Computed values

VHf$_3$S$_4$Te$_4$ in #156 by rVV10 (remark: another spin order may be lower) -> total spin moment per formula unit 1.21 μB
Ti$_2$Ru in #164 by DFT-PBEsol (remark: another spin order may be lower) -> total spin moment per formula unit 0.76 μB
MgSeO$_4$ in #74 by DFT-HSE06 -> total spin moment per formula unit 0.00 μB
YIr$_2$Pt$_5$Al$_4$ in #139 by DFT-r2SCAN -> total spin moment per formula unit 0.00 μB
orthorhombic perovskite YScO$_3$ by DFT-r2SCAN -> total spin moment per formula unit 0.00 μB
Na2BaMn(PO4)2 in P-3m1 by r2SCAN+U -> total spin moment per formula unit 0.00 μB
Rb$_4$HgGa$_{12}$Sb$_6$P$_4$ in #217 by DFT-r2SCAN -> total spin moment per formula unit 0.00 μB
Co$_2$Pd$_3$Zn$_4$ in #164 by DFT-r2SCAN (remark: the magnetic order is undecided) -> total spin moment per formula unit 0.00 μB
CrRh$_2$Pb in #139 by DFT-PBEsol -> total spin moment per formula unit 0.00 μB
LaInGa$_2$O$_6$ in #26 by DFT-r2SCAN -> total spin moment per formula unit 0.00 μB
CsY$_2$Zr$_2$NbN$_6$ in #164 by r2SCAN+rVV10 -> total spin moment per formula unit 0.00 μB
NaSrAs in P-62m by DFT-PBE -> total spin moment per formula unit 0.00 μB
RbSrTiNbO6 in Pm by DFT-HSE06 -> total spin moment per formula unit 0.00 μB
Co2SiO4 in Fd-3m by DFT-PBE -> total spin moment per formula unit 6.00 μB
LiMn$_2$Al in #225 by DFT-r2SCAN -> total spin moment per formula unit 0.00 μB
Sc3TiN4 in R-3m by DFT-r2SCAN -> total spin moment per formula unit 0.00 μB
Na$_4$SnSb$_3$ in #38 by r2SCAN+rVV10 -> total spin moment per formula unit 0.00 μB
tetragonal PtO by DFT-r2SCAN -> total spin moment per formula unit 0.00 μB
In$_3$AsTe$_3$ in #6 by DFT-HSE06 -> total spin moment per formula unit 0.00 μB
Sr$_2$Ac$_4$O$_5$S$_3$ in #166 by DFT-r2SCAN -> total spin moment per formula unit 0.00 μB
double perovskite Cs$_2$NaScBr$_6$ by r2SCAN+rVV10 -> total spin moment per formula unit 0.00 μB
RbCuS in #62 by DFT-PBE -> total spin moment per formula unit 0.00 μB
CoBC$_4$N$_4$ in #132 by DFT-r2SCAN -> total spin moment per formula unit 0.00 μB
Heusler Ni$_2$TiGa by DFT-PBEsol -> total spin moment per formula unit 0.00 μB